Calculated properties

compound  space group  functional  result
trigonal Cd1 H2 Sn1 Sr1  P3m1  vdW-DF-cx  cell volume V (Z = 1) 93.03 Å³; volume per atom 18.61 Å³
1T-RhTe2  -  optB86b-vdW  cell volume V 72.30 Å³; number of atoms in the cell 3